Computed values

1. Mo3Be4B4 in I4/mmm: r2SCAN volume of the conventional unit cell (22 atoms) 195.1 Å³
2. Sc6Ni8Ir8Si7 in Fm-3m: r2SCAN volume of the conventional unit cell 1598 Å³, number of formula units Z 4
3. Ba2SnBi2 in Immm: PET-OMat-S (machine-learned potential) volume of the conventional unit cell (10 atoms) 392.2 Å³
4. C49-TiSi2: PBEsol volume of the conventional unit cell 166.9 Å³, number of atoms in the cell 12
5. HfZr7Si10Se2 in Amm2: r2SCAN volume of the conventional unit cell 704.0 Å³, number of atoms in the cell 40
6. HfO2 in Pca21: PBE volume of the conventional unit cell 133.1 Å³, number of formula units Z 4, volume per atom 11.09 Å³
7. In4PAs3 in P-43m: PBEsol volume of the conventional unit cell 219.8 Å³, number of formula units Z 1, volume per atom 27.48 Å³
8. Y3Co7Ni2 in R3m: r2SCAN volume of the conventional unit cell (hexagonal axes) 521.6 Å³, number of formula units Z 3